formula	space group	theory	result
Ga5PAs3Sb	R3m	DFT (PBEsol)	cell volume (hexagonal axes, 30 atoms) 698.1 Å³
Sc4BiAs2Te	Cmmm	DFT (r2SCAN)	cell volume 374.8 Å³; number of formula units Z 2
FePt2Ni	P-6m2	DFT (PBEsol)	cell volume 53.03 Å³; number of formula units Z 1
La2GaAl4Si	Amm2	DFT (PBEsol)	cell volume 333.3 Å³; number of atoms in the cell 16